First-principles data

Crystal  Symmetry  System  Method  Result
AgZn2GaSe4  I-42m  holes  r2SCAN+SOC  (S²σ/τ)_max at T = 300 K subject to abs(S) ≥ 100 μV/K 8.7 ×10¹⁰ W/(m K² s)
CdSiSb₂  #122  n-type carriers  HSE06+SOC  maximum PF/τ at 300 K 14 ×10¹⁰ W/(m K² s); maximum PF/τ at 600 K 45 ×10¹⁰ W/(m K² s); maximum PF/τ at 900 K 81 ×10¹⁰ W/(m K² s)
ZrNbO₄F  #17  holes in the valence band  HSE06+SOC  maximum PF/τ at 300 K 14 ×10¹⁰ W/(m K² s); maximum PF/τ at 600 K 35 ×10¹⁰ W/(m K² s); maximum PF/τ at 900 K 52 ×10¹⁰ W/(m K² s)
K₂LiAlP₂  #72  n-type carriers  HSE06+SOC  maximum PF/τ at 300 K 13 ×10¹⁰ W/(m K² s); maximum PF/τ at 600 K 34 ×10¹⁰ W/(m K² s); maximum PF/τ at 900 K 54 ×10¹⁰ W/(m K² s)